{"formula": "U2NiZnSn2", "sg": "P-6m2", "case": "+1% biaxial strain in the (0001) plane", "xc": "GGA-PBEsol", "out-of-plane strain ε_⊥ for the (0001) orientation [%]": -1.570}
{"formula": "rhombohedral platinum nickel germanide (PtNi₂Ge₄)", "sg": "R3̄m", "case": "+2.4% (0001) biaxial strain", "xc": "r²SCAN", "out-of-plane strain ε_⊥ for the (0001) orientation [%]": -1.229}
{"formula": "trigonal Sn₃Ge₂S₁₀", "sg": "P3̄m1", "case": "-1.6% (0001) biaxial strain", "xc": "r²SCAN+rVV10", "out-of-plane strain ε_⊥ for the (0001) orientation [%]": 1.196}
{"formula": "trigonal silicon phosphide (SiP)", "sg": "P3̄m1", "case": "+1% (0001) biaxial strain", "xc": "r²SCAN+D3(BJ)", "out-of-plane strain ε_⊥ for the (0001) orientation [%]": -0.909}
{"formula": "trigonal TiMo₃S₆Te₂", "sg": "P3m1", "case": "-1.6% (0001) biaxial strain", "xc": "r²SCAN+D3(BJ)", "out-of-plane strain ε_⊥ for the (0001) orientation [%]": 0.696}
{"formula": "trigonal tin platinum selenide (SnPt₂Se₆)", "sg": "P3̄m1", "case": "+1.5% (0001) biaxial strain", "xc": "r²SCAN+D3(BJ)", "out-of-plane strain ε_⊥ for the (0001) orientation [%]": -2.526}
{"formula": "hexagonal palladium(II) sulfide (PdS)", "sg": "P6₃/mmc", "case": "-2% (0001) biaxial strain", "xc": "GGA-PBEsol", "out-of-plane strain ε_⊥ for the (0001) orientation [%]": 2.427}